{"compound": "intermetallic La₂Mg₃Ag₉", "space_group": "C222", "method": "r2SCAN", "average Bader charge of La [e]": 1.54, "average Bader charge of Mg [e]": 1.49, "average Bader charge of Ag [e]": -0.84}